Calculated properties

Calculations on AuNiPt₄ [P4/mmm] with PBEsol yield an elastic stiffness constant C13 of 216.8 GPa, an elastic stiffness constant C33 of 288.8 GPa, an elastic stiffness constant C44 of 80.50 GPa, a largest single-site spin moment (m_max) of 0.686 Bohr magnetons, a Voigt-Reuss-Hill Poisson ratio ν_VRH of 0.376 and a longitudinal sound velocity vl (polycrystalline) of 4.172 km/s.

With PBEsol, we obtain for Al₆GaBN₈ [P3m1] an elastic stiffness constant C13 of 108.6 GPa, an elastic stiffness constant C33 of 417.7 GPa, an elastic stiffness constant C44 of 102.1 GPa, a Voigt-Reuss-Hill Poisson ratio ν_VRH of 0.308, a Vickers hardness (empirical model) of 13.82 GPa and a longitudinal sound velocity vl (polycrystalline) of 9.495 km/s.

Calculations on AlLaB₂O₆ [R3̄] with PBEsol yield an elastic stiffness constant C13 of 108.1 GPa, an elastic stiffness constant C33 of 174.4 GPa, an elastic stiffness constant C44 of 45.21 GPa and a Voigt-Reuss-Hill Poisson ratio ν_VRH of 0.338.

With LDA, we obtain for GaAsO₃ [R3m] an elastic stiffness constant C13 of 41.79 GPa, an elastic stiffness constant C33 of 146.2 GPa, an elastic stiffness constant C44 of 12.01 GPa, a Voigt-Reuss-Hill Poisson ratio ν_VRH of 0.405, a longitudinal sound velocity vl (polycrystalline) of 5.131 km/s and a polycrystalline transverse sound velocity of 2.054 km/s.

Calculations on TiRh2Ga [P4/mmm] with PBEsol yield an elastic stiffness constant C13 of 187.7 GPa, an elastic stiffness constant C33 of 262.6 GPa, an elastic stiffness constant C44 of 91.82 GPa, a Drude plasma energy ħω_p averaged over directions of 5.112 eV, an in-plane Drude plasma frequency of 4.380 eV and a ħω_p,c of 6.326 eV.

With PBEsol, we obtain for TiCoAl2 [P4/mmm] an elastic stiffness constant C13 of 114.2 GPa, an elastic stiffness constant C33 of 194.2 GPa, an elastic stiffness constant C44 of 131.2 GPa, a Drude plasma energy ħω_p averaged over directions of 4.444 eV, an in-plane Drude plasma frequency of 4.371 eV and a ħω_p,c of 4.586 eV.

With WC, we obtain for LaGaSe2 [R-3m] an elastic stiffness constant C13 of 30.09 GPa, an elastic stiffness constant C33 of 58.18 GPa, an elastic stiffness constant C44 of 29.25 GPa, a Voigt-Reuss-Hill Poisson ratio ν_VRH of 0.271, a longitudinal sound velocity vl (polycrystalline) of 3.631 km/s and a polycrystalline transverse sound velocity of 2.035 km/s.

Calculations on Fr2RhF5 [P4/mmm] with PBEsol yield an elastic stiffness constant C13 of 16.49 GPa, an elastic stiffness constant C33 of 92.67 GPa, an elastic stiffness constant C44 of 12.02 GPa, a largest single-site spin moment (m_max) of 0.108 Bohr magnetons, a Voigt-Reuss-Hill Poisson ratio ν_VRH of 0.278 and a longitudinal sound velocity vl (polycrystalline) of 2.654 km/s.